* Ag2MnS4Tl (space group I-42m): r²SCAN total spin moment 2.0 μB per formula unit
* F10Lu2MnSr (space group I4/mmm): PBE+U (remark: another spin order may be lower) net magnetic moment 5.00 μB/formula unit